According to DFT-HSE06, the lutetium actinium oxide LuAcO$_3$ [R$\bar{3}$c] has a unit cell volume (hexagonal axes, 30 atoms) of 460.8 Å³ and a volume per atom of 15.36 Å³. According to MACE-MPA-0 (machine-learned potential), Ru$_4$TiSiGe$_2$ [Pmmm] has a unit cell volume of 108.6 Å³ and a number of atoms in the cell of 8. At the DFT-r2SCAN level, CaPtGe2Te6 [R-3m] shows a unit cell volume (hexagonal axes, 30 atoms) of 841.2 Å³ and a volume per atom of 28.04 Å³. According to rVV10, C$_2$Cl$_4$N$_3$P [Cmcm] has a unit cell volume (40 atoms) of 760.4 Å³. At the DFT-r2SCAN level, In$_3$PH$_2$Te$_3$ [P1] shows a unit cell volume (9 atoms) of 280.3 Å³ and a volume per atom of 31.15 Å³. According to DFT-HSE06, Pt$_2$GeP$_2$S [Pm] has a unit cell volume of 99.54 Å³, a number of atoms in the cell of 6 and a volume per atom of 16.59 Å³. At the DFT-PBEsol level, cubic perovskite MgRbF$_3$ shows a unit cell volume (5 atoms) of 66.67 Å³. At the r2SCAN+rVV10 level, the Zr-Au-In compound ZrAuIn [F$\bar{4}$3m] shows a unit cell volume of 267.6 Å³ and a number of formula units Z of 4. According to DFT-HSE06, cubic NbKO$_3$ has a unit cell volume of 63.05 Å³ and a number of atoms in the cell of 5. At the r2SCAN+rVV10 level, VO$_2$F [Pcca] shows a unit cell volume (32 atoms) of 449.9 Å³. At the PET-MAD-S 1.6 (machine-learned potential) level, elpasolite YNaCs$_2$Cl$_6$ shows a unit cell volume (40 atoms) of 1240 Å³. According to DFT-r2SCAN, IrPd2B [Pnma] has a unit cell volume (Z = 4) of 201.8 Å³. According to DFT-PBEsol, HfSnO4 [P4/mmm] has a unit cell volume (Z = 1) of 64.76 Å³. At the DFT-r2SCAN level, the magnesium nickel oxide MgNi$_2$O$_4$ [I4$_1$/amd] shows a unit cell volume of 276.9 Å³ and a number of formula units Z of 4. At the SevenNet-l3i5 (machine-learned potential) level, the lead mercury selenide PbHgSe$_2$ [P3m1] shows a unit cell volume of 283.3 Å³ and a number of formula units Z of 2. At the DFT-PBEsol level, In6N2AsPSb2 [Cm] shows a unit cell volume of 596.9 Å³ and a number of formula units Z of 2. According to DFT-PBE, HfGeO$_4$ [Cmmm] has a unit cell volume of 135.9 Å³ and a number of atoms in the cell of 12. According to PET-OMat-S+D3(BJ) (machine-learned potential), ordered GaTe$_{0.5}$Se$_{0.25}$S$_{0.25}$ [P3m1] has a unit cell volume (8 atoms) of 211.6 Å³. At the rev-vdW-DF2 level, GeTe$_3$S [Cm] shows a unit cell volume (Z = 4) of 578.9 Å³. According to DFT-PBEsol, BaHI [P4/nmm] has a unit cell volume of 164.3 Å³ and a number of formula units Z of 2. At the DFT-PBEsol level, the cesium lithium cadmium selenide CsLiCdSe$_2$ [I$\bar{4}$m2] shows a unit cell volume of 275.6 Å³, a number of formula units Z of 2 and a volume per atom of 27.56 Å³. According to DFT-r2SCAN, the titanium tungsten silicide TiWSi [Fddd] has a unit cell volume of 707.5 Å³, a number of formula units Z of 16 and a volume per atom of 14.74 Å³. According to MACE-MPA-0 (machine-learned potential), HgAu$_2$GeS$_4$ [I$\bar{4}$2m] has a unit cell volume of 374.0 Å³ and a number of formula units Z of 2. According to DFT-HSE06, the cesium lithium thorium oxide Cs$_2$Li$_2$ThO$_4$ [C2/m] has a unit cell volume (Z = 2) of 316.9 Å³ and a volume per atom of 17.60 Å³. According to PET-MAD-S 1.6 (machine-learned potential), ZrTaSiGe [Pm] has a unit cell volume (Z = 2) of 134.6 Å³. According to DFT-r2SCAN, CaNa$_2$SbH [P4/mmm] has a unit cell volume (5 atoms) of 108.1 Å³. At the optB88-vdW level, the Ir-Sn-Pb compound Ir$_2$SnPb$_3$ [Pn$\bar{3}$m] shows a unit cell volume (12 atoms) of 298.3 Å³. According to EAM (force field), the Pd-Pt-Ag compound Pd$_4$PtAg$_3$ [Pm] has a unit cell volume of 123.1 Å³ and a number of atoms in the cell of 8. According to MACE-MPA-0+D3(BJ) (machine-learned potential), LiNa$_2$N$_3$C$_3$O$_3$ [Cm] has a unit cell volume (24 atoms) of 323.8 Å³. According to PET-MAD-S 1.6 (machine-learned potential), Zn$_3$Hg$_3$Se$_4$Te$_2$ [P3m1] has a unit cell volume of 335.3 Å³ and a number of atoms in the cell of 12. At the DFT-r2SCAN level, Na$_4$SSe [Amm2] shows a unit cell volume of 255.2 Å³, a number of formula units Z of 2 and a volume per atom of 21.26 Å³. According to SevenNet-l3i5 (machine-learned potential), the Ru-Pt compound RuPt$_5$ [P4/mmm] has a unit cell volume (Z = 1) of 92.92 Å³.